First-principles data

With r2SCAN+rVV10, we obtain for C4H10N2O10Zn (C2/c, monoclinic) an elastic constant (C44) of 11.6 GPa, an elastic constant (C55) of 11.1 GPa, an elastic constant (C66) of 9.8 GPa, an elastic constant (C15) of -10.8 GPa, an elastic constant (C25) of -6.7 GPa and an elastic constant (C35) of -7.8 GPa.